{"compound": "SnCd2Se2Te", "space_group": "P3m1", "method": "rev-vdW-DF2", "unit cell volume (Z = 1) [Å³]": 156.2}